DFT results

Compound; Space group; Method; ωLO,max [1/cm]
Cs2Co3S4; Ibam; r2SCAN and HSE06; 348
Ba2CaBi2; Cmc2_1; r2SCAN and r2SCAN+rVV10; 203
BaLaCuTe2Se; Cmcm; r2SCAN and r2SCAN+rVV10; 205
CaLa2SnO6; R-3; r²SCAN; 647
orthorhombic GdTiO3; -; PBEsol+U; 649
HoP5; P2_1/m; r²SCAN; 485
RbVP2S7; C2; r2SCAN+rVV10 and HSE06; 632
GaAs3O9; Cc; r²SCAN; 1017
Ba3Sb2S7; C2/c; r2SCAN and r2SCAN+rVV10; 492
Ba6Sc2W3O18; R-3m; r²SCAN; 864
Rb3MnH5; I4/mcm; r2SCAN and HSE06; 1415
ScTiIrO6; P-31c; PBEsol+U; 727